Calculated properties

With r2SCAN + SOC, we obtain for hole carriers in yttrium scandate (P6₃/mmc) a S (300 K, doping 1e+18 cm⁻³) of 628 μV/K, a S (300 K, doping 1e+19 cm⁻³) of 431 μV/K, a S (300 K, doping 1e+20 cm⁻³) of 242 μV/K and a S (300 K, doping 1e+21 cm⁻³) of 117 μV/K.

With r2SCAN + SOC, we obtain for electrons in 3R-Ta2CS2 (R-3m) (remark: The undoped crystal's own electrons and holes change the coefficient by 10 μV/K or more up to 10²¹ per cm³ at 300 K, up to 10²¹ at 600 K and up to 10²¹ at 900 K, and the second set's often at heavier doping and lower temperature too. Those values hang on the overlap, and on giving electrons and holes the same relaxation time. r2SCAN can close a real gap) a S (300 K, doping 1e+18 cm⁻³) of -11 μV/K, a S (300 K, doping 1e+19 cm⁻³) of -11 μV/K, a S (300 K, doping 1e+20 cm⁻³) of -11 μV/K and a S (300 K, doping 1e+21 cm⁻³) of -8 μV/K.

Calculations on holes in ZnAl2Se4 (Fd-3m) with HSE06 + SOC yield a S (300 K, doping 1e+18 cm⁻³) of 673 μV/K, a S (300 K, doping 1e+19 cm⁻³) of 475 μV/K, a S (300 K, doping 1e+20 cm⁻³) of 279 μV/K and a S (300 K, doping 1e+21 cm⁻³) of 90 μV/K.

With HSE06 + SOC, we obtain for hole carriers in cesium sulfide (Pnma) a S (300 K, doping 1e+18 cm⁻³) of 656 μV/K, a S (300 K, doping 1e+19 cm⁻³) of 458 μV/K, a S (300 K, doping 1e+20 cm⁻³) of 268 μV/K and a S (300 K, doping 1e+21 cm⁻³) of 109 μV/K.

Calculations on conduction-band electrons in yttrium carbodiimide (R3̄c) with HSE06 + SOC yield a S (300 K, doping 1e+18 cm⁻³) of -681 μV/K, a S (300 K, doping 1e+19 cm⁻³) of -483 μV/K, a S (300 K, doping 1e+20 cm⁻³) of -287 μV/K and a S (300 K, doping 1e+21 cm⁻³) of -113 μV/K.

Calculations on holes in MgHgO2 (R-3m) with HSE06 + SOC yield a S (300 K, doping 1e+18 cm⁻³) of 622 μV/K, a S (300 K, doping 1e+19 cm⁻³) of 426 μV/K, a S (300 K, doping 1e+20 cm⁻³) of 246 μV/K and a S (300 K, doping 1e+21 cm⁻³) of 115 μV/K.

Calculations on electrons in C8H4O4Sn (C2) with r2SCAN + SOC yield a S (300 K, doping 1e+18 cm⁻³) of -657 μV/K, a S (300 K, doping 1e+19 cm⁻³) of -458 μV/K, a S (300 K, doping 1e+20 cm⁻³) of -260 μV/K and a S (300 K, doping 1e+21 cm⁻³) of -65 μV/K.

With r2SCAN + SOC, we obtain for hole carriers in barium oxide (P6₃/mmc) a S (300 K, doping 1e+18 cm⁻³) of 664 μV/K, a S (300 K, doping 1e+19 cm⁻³) of 466 μV/K, a S (300 K, doping 1e+20 cm⁻³) of 273 μV/K and a S (300 K, doping 1e+21 cm⁻³) of 109 μV/K.

Calculations on hole carriers in AgBiO₂ (P2₁/m) with r2SCAN + SOC yield a S (300 K, doping 1e+18 cm⁻³) of 627 μV/K, a S (300 K, doping 1e+19 cm⁻³) of 430 μV/K, a S (300 K, doping 1e+20 cm⁻³) of 242 μV/K and a S (300 K, doping 1e+21 cm⁻³) of 104 μV/K.

Calculations on hole carriers in Ca₂Zr₇O₁₆ (R3̄) with r2SCAN + SOC yield a S (300 K, doping 1e+18 cm⁻³) of 664 μV/K, a S (300 K, doping 1e+19 cm⁻³) of 466 μV/K, a S (300 K, doping 1e+20 cm⁻³) of 268 μV/K and a S (300 K, doping 1e+21 cm⁻³) of 79 μV/K.

Calculations on holes in HgP2 (R3m) with r2SCAN + SOC (remark: The undoped crystal's own electrons and holes change the coefficient by 10 μV/K or more up to 10¹⁸ per cm³ at 600 K and up to 10¹⁹ at 900 K, and the second set's often at heavier doping and lower temperature too. Those values, of which some even have their sign reversed, hang on the gap, and on giving electrons and holes the same relaxation time. r2SCAN usually makes a gap too narrow. HSE06 gives these bands a gap of 0.66 eV) yield a S (300 K, doping 1e+18 cm⁻³) of 721 μV/K, a S (300 K, doping 1e+19 cm⁻³) of 522 μV/K, a S (300 K, doping 1e+20 cm⁻³) of 325 μV/K and a S (300 K, doping 1e+21 cm⁻³) of 135 μV/K.

Calculations on conduction-band electrons in C₂H₈NNaO₆P₂ (P1̄) with r2SCAN + SOC yield a S (300 K, doping 1e+18 cm⁻³) of -465 μV/K, a S (300 K, doping 1e+19 cm⁻³) of -270 μV/K and a S (300 K, doping 1e+20 cm⁻³) of -102 μV/K.

Calculations on hole carriers in cotunnite (lead chloride) with r2SCAN + SOC yield a S (300 K, doping 1e+18 cm⁻³) of 694 μV/K, a S (300 K, doping 1e+19 cm⁻³) of 496 μV/K, a S (300 K, doping 1e+20 cm⁻³) of 300 μV/K and a S (300 K, doping 1e+21 cm⁻³) of 127 μV/K.

With HSE06 + SOC, we obtain for conduction-band electrons in La₂HfN₂Se₂ (I4/mmm) a S (300 K, doping 1e+18 cm⁻³) of -470 μV/K, a S (300 K, doping 1e+19 cm⁻³) of -273 μV/K, a S (300 K, doping 1e+20 cm⁻³) of -96 μV/K and a S (300 K, doping 1e+21 cm⁻³) of -31 μV/K.

With r2SCAN + SOC, we obtain for hole carriers in Ag₃CrO₄Cl (P4/nmm) (remark: The undoped crystal's own electrons and holes change the coefficient by 10 μV/K or more up to 10¹⁸ per cm³ at 900 K, and the second set's often at heavier doping and lower temperature too. Those values hang on the gap, and on giving electrons and holes the same relaxation time. r2SCAN usually makes a gap too narrow. HSE06 gives these bands a gap of 2.25 eV) a S (300 K, doping 1e+18 cm⁻³) of 687 μV/K, a S (300 K, doping 1e+19 cm⁻³) of 489 μV/K, a S (300 K, doping 1e+20 cm⁻³) of 292 μV/K and a S (300 K, doping 1e+21 cm⁻³) of 97 μV/K.

With r2SCAN + SOC, we obtain for hole carriers in KSnAs (P6₃mc) (remark: The undoped crystal's own electrons and holes change the coefficient by 10 μV/K or more up to 10¹⁸ per cm³ at 900 K, and the second set's often at heavier doping and lower temperature too. Those values hang on the gap, and on giving electrons and holes the same relaxation time. r2SCAN usually makes a gap too narrow. HSE06 gives these bands a gap of 0.87 eV) a S (300 K, doping 1e+18 cm⁻³) of 438 μV/K, a S (300 K, doping 1e+19 cm⁻³) of 247 μV/K, a S (300 K, doping 1e+20 cm⁻³) of 95 μV/K and a S (300 K, doping 1e+21 cm⁻³) of 21 μV/K.

Calculations on conduction-band electrons in HgGa₄As₄S (R3m) with HSE06 + SOC yield a S (300 K, doping 1e+18 cm⁻³) of -164 μV/K and a S (300 K, doping 1e+19 cm⁻³) of -50 μV/K.

With r2SCAN + SOC, we obtain for electrons in TeSe2 (C2) (remark: The undoped crystal's own electrons and holes change the coefficient by 10 μV/K or more up to 10¹⁹ per cm³ at 900 K, and the second set's often at heavier doping and lower temperature too. Those values hang on the gap, and on giving electrons and holes the same relaxation time. r2SCAN usually makes a gap too narrow. HSE06 gives these bands a gap of 1.05 eV) a S (300 K, doping 1e+18 cm⁻³) of -332 μV/K, a S (300 K, doping 1e+19 cm⁻³) of -153 μV/K, a S (300 K, doping 1e+20 cm⁻³) of -70 μV/K and a S (300 K, doping 1e+21 cm⁻³) of -60 μV/K.

Calculations on conduction-band electrons in dittmarite-type KMgPO₄·H₂O with HSE06 + SOC yield a S (300 K, doping 1e+18 cm⁻³) of -398 μV/K, a S (300 K, doping 1e+19 cm⁻³) of -208 μV/K and a S (300 K, doping 1e+20 cm⁻³) of -66 μV/K.

Calculations on conduction-band electrons in antimony pentoxide (C2/c) with HSE06 + SOC yield a S (300 K, doping 1e+18 cm⁻³) of -324 μV/K, a S (300 K, doping 1e+19 cm⁻³) of -144 μV/K and a S (300 K, doping 1e+20 cm⁻³) of -39 μV/K.

With r2SCAN + SOC, we obtain for conduction-band electrons in tetragonal potassium hexachlorostannate a S (300 K, doping 1e+18 cm⁻³) of -429 μV/K, a S (300 K, doping 1e+19 cm⁻³) of -236 μV/K and a S (300 K, doping 1e+20 cm⁻³) of -82 μV/K.

Calculations on conduction-band electrons in Mg₂SnGeN₄ (Pmn2₁) with r2SCAN + SOC yield a S (300 K, doping 1e+18 cm⁻³) of -290 μV/K, a S (300 K, doping 1e+19 cm⁻³) of -118 μV/K and a S (300 K, doping 1e+20 cm⁻³) of -31 μV/K.

Calculations on conduction-band electrons in Rb₂Hg₂PdCl₈ (C2/m) with HSE06 + SOC yield a S (300 K, doping 1e+18 cm⁻³) of -687 μV/K, a S (300 K, doping 1e+19 cm⁻³) of -488 μV/K, a S (300 K, doping 1e+20 cm⁻³) of -290 μV/K and a S (300 K, doping 1e+21 cm⁻³) of -83 μV/K.

Calculations on conduction-band electrons in AgZn₂GaSe₄ (I4̄2m) with HSE06 + SOC yield a S (300 K, doping 1e+18 cm⁻³) of -235 μV/K, a S (300 K, doping 1e+19 cm⁻³) of -83 μV/K and a S (300 K, doping 1e+20 cm⁻³) of -22 μV/K.

With HSE06 + SOC, we obtain for conduction-band electrons in Au₂P₃ (C2/m) a S (300 K, doping 1e+18 cm⁻³) of -18 μV/K, a S (300 K, doping 1e+19 cm⁻³) of -45 μV/K and a S (300 K, doping 1e+20 cm⁻³) of -26 μV/K.

With HSE06 + SOC, we obtain for hole carriers in LuBi₃O₆ (R3̄) a S (300 K, doping 1e+18 cm⁻³) of 648 μV/K, a S (300 K, doping 1e+19 cm⁻³) of 451 μV/K, a S (300 K, doping 1e+20 cm⁻³) of 262 μV/K and a S (300 K, doping 1e+21 cm⁻³) of 93 μV/K.

Calculations on hole carriers in LiYbAlF₆ (P3̄1c) with HSE06 + SOC (remark: The holes are so heavy that they may hop rather than move in bands, which the calculation assumes) yield a S (300 K, doping 1e+18 cm⁻³) of 931 μV/K, a S (300 K, doping 1e+19 cm⁻³) of 732 μV/K and a S (300 K, doping 1e+20 cm⁻³) of 534 μV/K.

With r2SCAN + SOC, we obtain for hole carriers in CaMg₂(SO₄)₃ (P6₃/m) (remark: The holes are so heavy that they may hop rather than move in bands, which the calculation assumes) a S (300 K, doping 1e+18 cm⁻³) of 811 μV/K, a S (300 K, doping 1e+19 cm⁻³) of 613 μV/K, a S (300 K, doping 1e+20 cm⁻³) of 414 μV/K and a S (300 K, doping 1e+21 cm⁻³) of 216 μV/K.

Calculations on conduction-band electrons in CsAu₃S₂ (P3̄m1) with r2SCAN + SOC yield a S (300 K, doping 1e+18 cm⁻³) of -400 μV/K, a S (300 K, doping 1e+19 cm⁻³) of -228 μV/K, a S (300 K, doping 1e+20 cm⁻³) of -120 μV/K and a S (300 K, doping 1e+21 cm⁻³) of -56 μV/K.

With HSE06 + SOC, we obtain for hole carriers in PdAl (P2₁3) a S (300 K, doping 1e+18 cm⁻³) of 13 μV/K, a S (300 K, doping 1e+19 cm⁻³) of 13 μV/K, a S (300 K, doping 1e+20 cm⁻³) of 13 μV/K and a S (300 K, doping 1e+21 cm⁻³) of 15 μV/K.

With HSE06 + SOC, we obtain for hole carriers in Ge₃As₂P (C2/m) a S (300 K, doping 1e+18 cm⁻³) of 459 μV/K, a S (300 K, doping 1e+19 cm⁻³) of 265 μV/K and a S (300 K, doping 1e+20 cm⁻³) of 104 μV/K.

Calculations on holes in K2Pb(OH)6 (R-3) with r2SCAN + SOC yield a S (300 K, doping 1e+18 cm⁻³) of 783 μV/K, a S (300 K, doping 1e+19 cm⁻³) of 584 μV/K, a S (300 K, doping 1e+20 cm⁻³) of 386 μV/K and a S (300 K, doping 1e+21 cm⁻³) of 193 μV/K.